Task: estimate the DFT (r2SCAN) result for Al4PtRh2Ru (I4/mmm).
Answer: net spin moment 0.00 Bohr magnetons per atom

Task: estimate the DFT-PBEsol result for Al3GaAu2 (P-4m2).
Answer: net spin moment 0.00 Bohr magnetons per atom

Task: estimate the DFT (r2SCAN) result for NiP (Pbca).
Answer: net spin moment 0.00 Bohr magnetons per atom

Task: estimate the DFT (r2SCAN) result for half-Heusler BiPdLa.
Answer: net spin moment 0.00 Bohr magnetons per atom